Simulation summary

When a thallium(0001)/wolframite-type indium tantalate (010) stack is calculated with r2SCAN+rVV10 (remark: this method failed a lab check: a work of adhesion's change between two substrates), the work of separation is 0.68 J/m², the work of adhesion (at most twice the metal's surface energy) is 0.68 J/m² and the contact angle is 64 degrees.